Computed values

HfTa9Nb2C6 (P31m) by r2SCAN => unit-cell volume 252.5 Å³, number of formula units Z 1
Zr2NbPd (P4/mmm) by PET-OMAD-S (machine-learned potential) => unit-cell volume (Z = 1) 75.01 Å³, volume per atom 18.75 Å³
La5Bi3 (P6_3/mcm) by PBEsol => unit-cell volume (16 atoms) 526.8 Å³, volume per atom 32.93 Å³
Hf2IrAg (P4/mmm) by PBEsol => unit-cell volume 71.55 Å³, number of formula units Z 1
Cs2CuAgO2 (Fmmm) by r²SCAN+D3(BJ) => unit-cell volume 1209 Å³, number of formula units Z 8, volume per atom 25.19 Å³
InCmSe2 (R-3m) by r²SCAN+rVV10 => unit-cell volume (hexagonal axes) 349.7 Å³, number of atoms in the cell 12
YAgCuPb (F-43m) by PBEsol => unit-cell volume (16 atoms) 322.0 Å³, volume per atom 20.13 Å³
NiAu2Cu (Pmmm) by r2SCAN => unit-cell volume (Z = 1) 56.83 Å³, volume per atom 14.21 Å³
YMo2N5 (Pbam) by r2SCAN => unit-cell volume 399.7 Å³, number of atoms in the cell 32
ScZr4TiGe4 (P4/m) by AM05 => unit-cell volume (10 atoms) 185.7 Å³
NaInSbH (P6_3mc) by r2SCAN => unit-cell volume (8 atoms) 198.5 Å³
Hf3PtSe7Te (P3m1) by rev-vdW-DF2 => unit-cell volume (Z = 1) 297.5 Å³
SrMnWO6 (Pna2_1) by r²SCAN+U => unit-cell volume 433.4 Å³, number of formula units Z 4, volume per atom 12.04 Å³
BaCa2S3 (Immm) by HSE06 => unit-cell volume (Z = 2) 331.1 Å³, volume per atom 27.59 Å³
CrV2O4 (I41/a) by r²SCAN+U => unit-cell volume 298.5 Å³, number of atoms in the cell 28
L12 ZrIr3 by PBEsol => unit-cell volume (Z = 1) 60.92 Å³
BaPbNb2O6 (P4/mmm) by LDA => unit-cell volume 131.6 Å³, number of formula units Z 1
Ta5Nb (Cmmm) by r2SCAN => unit-cell volume 216.4 Å³, number of atoms in the cell 12, volume per atom 18.04 Å³
MgAl10O16 (Cm) by r2SCAN => unit-cell volume 502.2 Å³, number of atoms in the cell 54
In2Sb (C2/m) by SG4 => unit-cell volume (Z = 4) 311.4 Å³, volume per atom 25.95 Å³
TiTaCu2Ge4 (P4mm) by r2SCAN => unit-cell volume (Z = 1) 119.4 Å³, volume per atom 14.93 Å³
Mo2O3 (R-3c) by r2SCAN => unit-cell volume (hexagonal axes, 30 atoms) 313.4 Å³, volume per atom 10.45 Å³
Ti3In (Fmmm) by r2SCAN => unit-cell volume (Z = 4) 288.0 Å³, volume per atom 18.00 Å³
MgRu2Al3 (P4/mmm) by HSE06 => unit-cell volume (Z = 1) 87.97 Å³, volume per atom 14.66 Å³
sudovikovite (PtSe2) by rVV10 => unit-cell volume 65.34 Å³, number of atoms in the cell 3
Na4BaTe3 (R-3m) by PBE => unit-cell volume (hexagonal axes, Z = 3) 853.2 Å³, volume per atom 35.55 Å³
Mo3Co2NiSi3 (P3m1) by r2SCAN => unit-cell volume 127.1 Å³, number of atoms in the cell 9
Ga2AlNAs2 (Cm) by SOGGA11 => unit-cell volume 217.9 Å³, number of atoms in the cell 12
Y4MgZnS8 (F-43m) by r2SCAN => unit-cell volume 1350 Å³, number of formula units Z 4
B1 CdS by SevenNet-0 (machine-learned potential) => unit-cell volume 166.9 Å³, number of formula units Z 4
Hg2SeS (P-4m2) by PBEsol => unit-cell volume 108.6 Å³, number of formula units Z 1
Mg4SiGe (P4/mmm) by PBE => unit-cell volume 130.2 Å³, number of atoms in the cell 6